DFT results

According to DFT (r2SCAN), ThCuSbO [P4/nmm] has a volume of the unit cell of 150.3 Å³ and a number of formula units Z of 2.